Simulation summary

| crystal | symmetry | theory | remark | result |
|---|---|---|---|---|
| La2 Lu1 O9 Y3 | P3m1, No. 156 | BEEF-vdW | - | unit cell volume (Z = 1) 221.8 Å³; volume per atom 14.79 Å³ |
| cubic antiperovskite Ni3CuN | - | LAK | - | volume of the unit cell (Z = 1) 53.59 Å³; volume per atom 10.72 Å³ |
| Ir1 La1 Si3 | I4mm, No. 107 | GGA-PBE | - | conventional cell volume (10 atoms) 182.8 Å³ |
| As1 Ca1 O6 P1 | P312, No. 149 | r²SCAN | - | unit cell volume 97.19 Å³; number of atoms in the cell 9 |
| TaNbS4 | P-6m2 | rev-vdW-DF2 | - | cell volume 113.2 Å³; number of formula units Z 1 |
| AmSb (americium monoantimonide) | R-3m, No. 166 | r²SCAN | - | unit cell volume (hexagonal axes, 6 atoms) 195.5 Å³ |
| P2 Ta1 V1 | P4/mmm, No. 123 | GGA-PBEsol | not the ground state | volume of the conventional unit cell (Z = 1) 59.67 Å³ |
| Co2 Ir1 | P3m1, No. 156 | PET-OMat-S (machine-learned potential) | - | volume of the conventional unit cell (Z = 2) 74.27 Å³ |
| InS (indium(II) sulfide) | P63/mmc, No. 194 | r2SCAN+D3(BJ)-ATM | - | cell volume (Z = 4) 213.2 Å³ |
| TaSiTe | P4/nmm | r2SCAN+D4 | - | cell volume (Z = 2) 127.0 Å³ |
| Ho5 S4 Si1 | I4/m, No. 87 | r²SCAN | - | cell volume (Z = 2) 427.4 Å³; volume per atom 21.37 Å³ |
| ordered MgAl1.5In1.5 | C222, No. 21 | GGA-PBEsol | - | unit cell volume 330.6 Å³; number of atoms in the cell 16; volume per atom 20.66 Å³ |
| Cs1 O6 Po2 | Fd-3m, No. 227 | r²SCAN | - | volume of the conventional unit cell (Z = 8) 1305 Å³ |
| Rb2NaTaSe4 | Fddd | r2SCAN+rVV10 | - | cell volume (Z = 8) 2213 Å³; volume per atom 34.58 Å³ |
| Nb1 O4 Ti1 | Cmmm, No. 65 | MACE-MPA-0 (machine-learned potential) | - | cell volume V (Z = 2) 138.3 Å³ |
| Ag1 Ca1 Te3 Y1 | Cmcm, No. 63 | r2SCAN+SOC | - | conventional cell volume (24 atoms) 717.3 Å³ |
| MgO (magnesia) | P42/mnm, No. 136 | rigid-ion Morse (force field) | - | conventional cell volume 100.9 Å³; number of formula units Z 4; volume per atom 12.61 Å³ |
| Be5 Pd2 Rh4 | I4mm, No. 107 | r²SCAN | - | volume of the unit cell 243.1 Å³; number of formula units Z 2 |
| VO | Cmcm | r2SCAN+U | - | volume of the unit cell 79.84 Å³; number of atoms in the cell 8 |
| Se1 Sn2 Te1 | P4/mmm, No. 123 | PET-OMat-S (machine-learned potential) | - | conventional cell volume 121.5 Å³; number of formula units Z 1; volume per atom 30.38 Å³ |
| Ca3 O4 Zn1 | P2/m, No. 10 | r²SCAN | - | unit cell volume (Z = 2) 215.0 Å³; volume per atom 13.44 Å³ |
| Ac1 K1 S2 | R-3m, No. 166 | HSE | - | volume of the unit cell (hexagonal axes, Z = 3) 374.4 Å³ |
| Ba4InO | Cmcm | optB86b-vdW | - | conventional cell volume 865.0 Å³; number of formula units Z 4 |
| Li1 Mg1 Pt1 Sn1 | F-43m, No. 216 | revTPSS | - | volume of the unit cell (Z = 4) 264.0 Å³; volume per atom 16.50 Å³ |
| Ge1 S6 Sn1 Zn2 | R3, No. 146 | PET-MAD-S 1.6+D3(BJ) (machine-learned potential) | - | cell volume V (hexagonal axes) 565.2 Å³; number of formula units Z 3 |
| Cd2 S1 Se1 | P-4m2, No. 115 | Stillinger-Weber (force field) | - | unit cell volume 104.9 Å³; number of formula units Z 1; volume per atom 26.23 Å³ |
| CoCl2 (cobalt dichloride) | Cmce, No. 64 | GGA-PBE | - | unit cell volume (12 atoms) 293.4 Å³; volume per atom 24.45 Å³ |
| Nb3Br8 (triniobium octabromide) | R-3m, No. 166 | PBE+D3(BJ) | - | volume of the unit cell (hexagonal axes) 1661 Å³; number of atoms in the cell 66 |
| In1 Mg3 Sn1 | P21/m, No. 11 | r²SCAN | - | cell volume V 233.9 Å³; number of formula units Z 2 |
| MgNiPt2 | P4/mmm | r²SCAN | - | cell volume V 56.52 Å³; number of formula units Z 1 |
| Cu1 In1 Nb4 | I422, No. 97 | r2SCAN-L | - | unit cell volume (12 atoms) 215.6 Å³ |
| kyawthuite (bismuth antimonate) | - | r²SCAN | - | unit-cell volume 315.4 Å³; number of formula units Z 4 |